{"formula": "Cu6Hg3As4S12 (aktashite, R3, hexagonal axes, 75 atoms per cell)", "source": "lab-measured", "volume of the unit cell": "1523 Å³, or 20.31 Å³ per atom"}